DFT results

Q: What does DFT-r2SCAN give for RbNaOsF6 in #149?
A: The electron effective mass m_n* (density of states) is 25 m0, the N_c at 300 K is 3.1e+21 cm^-3, the energy of the next same-spin conduction band above the lowest conduction band is 0.00 eV, the energy offset to the CBM of the other spin channel is 2.19 eV, the density-of-states mass m_d* for holes is 18 m0 and the VB effective density of states at 300 K is 1.9e+21 cm^-3.

Q: What does DFT-r2SCAN give for Ti5NbZn4 in #123?
A: The shortest Ti–Zn bond length is 2.72 Å and the shortest Ti–Nb bond length is 2.79 Å.

Q: What does DFT-HSE06 give for the (100) surface of SrAg2GaSi in I4mm (4.4 Å film)?
A: The work function φ is 3.44 eV.

Task: estimate the HISS result for a (11-20) slab of RuRhCoAl in #156 (thickness t = 6.8 Å).
Answer: net magnetic moment μ 1.16 μB/atom

Task: estimate the r2SCAN+rVV10 result for Hg2MnTa2Se6 in #12.
Answer: average net Bader charge per Hg atom 0.08 e, average net Bader charge per Mn atom 1.16 e, average net Bader charge per Ta atom 1.90 e and average net Bader charge per Se atom -0.85 e

Q: What does DFT-PBEsol give for wurtzite AlSb in P63mc (-0.75% biaxial strain in the (0001) plane)?
A: The E_strained − E_unstrained is 1.262 meV atom⁻¹ and the ⟨σ_∥⟩ (tension positive) is -0.923 GPa.

Task: estimate the r2SCAN+rVV10 result for monolayer TiS3 on TaN(100) (remark: the sheet didn't stay whole).
Answer: vertical separation d_z at the interface 2.48 Å, contact work function 3.15 eV and sheet-induced vacuum level shift 1.70 eV

Task: estimate the DFT-PBEsol result for Sc3Ru2In3 in #157.
Answer: N(E) within ~0.4 eV of E_F 0.714 states/eV per atom